DFT results

Q: What does r²SCAN give for Sr3Au2In in P4/mmm?
A: The Sr 4d projected DOS at the Fermi level (states/eV per Sr atom) is 0.59, the Au 5d projected DOS at the Fermi level (states/eV per Au atom) is 0.041, the In 5s projected DOS at the Fermi level (states/eV per In atom) is 0.042 and the In 5p projected DOS at the Fermi level (states/eV per In atom) is 0.71.

Q: What does r²SCAN give for orthorhombic Ge2IrPd in Pmc21?
A: The Ir 5d projected DOS at the Fermi level (states/eV per Ir atom) is 0.18, the Pd 4d projected DOS at the Fermi level (states/eV per Pd atom) is 0.092, the Ge 4s projected DOS at the Fermi level (states/eV per Ge atom) is 0.028 and the Ge 4p projected DOS at the Fermi level (states/eV per Ge atom) is 0.13.

Task: estimate the r²SCAN result for Hf2ZrAl in P4/mmm.
Answer: Hf 5d projected DOS at the Fermi level (states/eV per Hf atom) 0.79, Zr 4d projected DOS at the Fermi level (states/eV per Zr atom) 0.95 and Al 3p projected DOS at the Fermi level (states/eV per Al atom) 0.22

Task: estimate the r²SCAN result for monoclinic AlMo4V in C2/m.
Answer: V 3d projected DOS at the Fermi level (states/eV per V atom) 0.71, Mo 4d projected DOS at the Fermi level (states/eV per Mo atom) 0.65 and Al 3p projected DOS at the Fermi level (states/eV per Al atom) 0.32

Q: What does r²SCAN give for TaNb3Ru6 in P21/m?
A: The Ta 5d projected DOS at the Fermi level (states/eV per Ta atom) is 0.25, the Nb 4d projected DOS at the Fermi level (states/eV per Nb atom) is 0.58 and the Ru 4d projected DOS at the Fermi level (states/eV per Ru atom) is 0.52.

Task: estimate the r²SCAN result for orthorhombic Ga6Mn2Zr3 in Pmmn.
Answer: Zr 4d projected DOS at the Fermi level (states/eV per Zr atom) 0.93, Mn 3d projected DOS at the Fermi level (states/eV per Mn atom) 0.96, Ga 4s projected DOS at the Fermi level (states/eV per Ga atom) 0.020 and Ga 4p projected DOS at the Fermi level (states/eV per Ga atom) 0.20

Q: What does r²SCAN give for Cu4Au5Zn in P4/mmm?
A: The Cu 3d projected DOS at the Fermi level (states/eV per Cu atom) is 0.10, the Au 5d projected DOS at the Fermi level (states/eV per Au atom) is 0.080 and the Zn 3d projected DOS at the Fermi level (states/eV per Zn atom) is 0.006.

Task: estimate the r²SCAN result for tetragonal Al3AuZr12 in P4/mmm.
Answer: Zr 4d projected DOS at the Fermi level (states/eV per Zr atom) 0.93, Au 5d projected DOS at the Fermi level (states/eV per Au atom) 0.13 and Al 3p projected DOS at the Fermi level (states/eV per Al atom) 0.18

Task: estimate the r²SCAN result for ZrNiRuAl in F-43m.
Answer: Zr 4d projected DOS at the Fermi level (states/eV per Zr atom) 0.50, Ni 3d projected DOS at the Fermi level (states/eV per Ni atom) 0.77, Ru 4d projected DOS at the Fermi level (states/eV per Ru atom) 0.50 and Al 3p projected DOS at the Fermi level (states/eV per Al atom) 0.28

Q: What does r²SCAN give for tetragonal Cu13Mg3 in P4mm?
A: The Cu 3d projected DOS at the Fermi level (states/eV per Cu atom) is 0.074.

Task: estimate the r²SCAN result for cubic AlCu2Pt in F-43m.
Answer: Cu 3d projected DOS at the Fermi level (states/eV per Cu atom) 0.11, Pt 5d projected DOS at the Fermi level (states/eV per Pt atom) 0.26 and Al 3p projected DOS at the Fermi level (states/eV per Al atom) 0.38

Q: What does r²SCAN give for tetragonal AgCaZn3 in I4mm?
A: The Ca 3d projected DOS at the Fermi level (states/eV per Ca atom) is 0.72, the Ag 4d projected DOS at the Fermi level (states/eV per Ag atom) is 0.041 and the Zn 3d projected DOS at the Fermi level (states/eV per Zn atom) is 0.007.

Q: What does r²SCAN give for tetragonal AuNiZn2 in I4/mmm?
A: The Ni 3d projected DOS at the Fermi level (states/eV per Ni atom) is 0.50, the Au 5d projected DOS at the Fermi level (states/eV per Au atom) is 0.074 and the Zn 3d projected DOS at the Fermi level (states/eV per Zn atom) is 0.006.

Q: What does r²SCAN+rVV10 give for monoclinic AgCuTe3Y in P21/m?
A: The Ag 4d projected DOS at the Fermi level (states/eV per Ag atom) is 0.21, the Y 4d projected DOS at the Fermi level (states/eV per Y atom) is 0.27, the Cu 3d projected DOS at the Fermi level (states/eV per Cu atom) is 0.18, the Te 5s projected DOS at the Fermi level (states/eV per Te atom) is 0.010 and the Te 5p projected DOS at the Fermi level (states/eV per Te atom) is 0.66.

Q: What does r²SCAN give for tetragonal MgNiPt2Ti2Zn2 in P-4m2?
A: The Ti 3d projected DOS at the Fermi level (states/eV per Ti atom) is 0.49, the Ni 3d projected DOS at the Fermi level (states/eV per Ni atom) is 0.57, the Pt 5d projected DOS at the Fermi level (states/eV per Pt atom) is 0.12 and the Zn 3d projected DOS at the Fermi level (states/eV per Zn atom) is 0.004.

Q: What does r²SCAN give for orthorhombic Hf6Ir5Ni in Immm?
A: The Hf 5d projected DOS at the Fermi level (states/eV per Hf atom) is 0.51, the Ni 3d projected DOS at the Fermi level (states/eV per Ni atom) is 0.27 and the Ir 5d projected DOS at the Fermi level (states/eV per Ir atom) is 0.45.

Q: What does r²SCAN give for Zr3AgN in Pm-3m?
A: The Zr 4d projected DOS at the Fermi level (states/eV per Zr atom) is 0.73, the Ag 4d projected DOS at the Fermi level (states/eV per Ag atom) is 0.10 and the N 2p projected DOS at the Fermi level (states/eV per N atom) is 0.045.

Task: estimate the r²SCAN result for orthorhombic Ag3Ga8In3 in Immm.
Answer: Ag 4d projected DOS at the Fermi level (states/eV per Ag atom) 0.057, In 5s projected DOS at the Fermi level (states/eV per In atom) 0.17, In 5p projected DOS at the Fermi level (states/eV per In atom) 0.26, Ga 4s projected DOS at the Fermi level (states/eV per Ga atom) 0.081 and Ga 4p projected DOS at the Fermi level (states/eV per Ga atom) 0.28

Task: estimate the r²SCAN result for tetragonal BaCaRhSr2 in P4/mmm.
Answer: Ba 5d projected DOS at the Fermi level (states/eV per Ba atom) 0.66, Sr 4d projected DOS at the Fermi level (states/eV per Sr atom) 0.45, Ca 3d projected DOS at the Fermi level (states/eV per Ca atom) 0.25 and Rh 4d projected DOS at the Fermi level (states/eV per Rh atom) 0.12

Q: What does r²SCAN give for PdAuAl in P-62m?
A: The Pd 4d projected DOS at the Fermi level (states/eV per Pd atom) is 0.10, the Au 5d projected DOS at the Fermi level (states/eV per Au atom) is 0.048 and the Al 3p projected DOS at the Fermi level (states/eV per Al atom) is 0.23.

Task: estimate the r²SCAN result for Ca16Mg3Sn13 in Amm2.
Answer: Ca 3d projected DOS at the Fermi level (states/eV per Ca atom) 0.22, Sn 5s projected DOS at the Fermi level (states/eV per Sn atom) 0.005 and Sn 5p projected DOS at the Fermi level (states/eV per Sn atom) 0.49

Q: What does r²SCAN give for RhPdGe2 in P21/m?
A: The Rh 4d projected DOS at the Fermi level (states/eV per Rh atom) is 0.44, the Pd 4d projected DOS at the Fermi level (states/eV per Pd atom) is 0.27, the Ge 4s projected DOS at the Fermi level (states/eV per Ge atom) is 0.046 and the Ge 4p projected DOS at the Fermi level (states/eV per Ge atom) is 0.23.

Q: What does r²SCAN give for τ-B6Co20Ti3?
A: The Ti 3d projected DOS at the Fermi level (states/eV per Ti atom) is 0.50, the Co 3d projected DOS at the Fermi level (states/eV per Co atom) is 0.62 and the B 2p projected DOS at the Fermi level (states/eV per B atom) is 0.18.

Task: estimate the r²SCAN result for rhombohedral Rh3Sn2Ti2 in R3m.
Answer: Ti 3d projected DOS at the Fermi level (states/eV per Ti atom) 1.10, Rh 4d projected DOS at the Fermi level (states/eV per Rh atom) 0.73, Sn 5s projected DOS at the Fermi level (states/eV per Sn atom) 0.019 and Sn 5p projected DOS at the Fermi level (states/eV per Sn atom) 0.37